Computed values

Calculations on Ta2WMoSe8 (P3m1) with optB88-vdW yield a unit cell volume of 266.2 Å³ and a number of formula units Z of 1.
Calculations on α-ZrNI (Pmmn) with r2SCAN+D3 yield a unit cell volume (6 atoms) of 145.8 Å³.